Computed values

HSE06 hybrid DFT run on glassy Al2O3, Br_O, site-averaged (remark: this method failed its lab check; a learned potential made the glass; only 2 of 6 sites gave a value) finished: U_eff = E(q+1) + E(q−1) − 2E(q) at q = 0 = -0.74 eV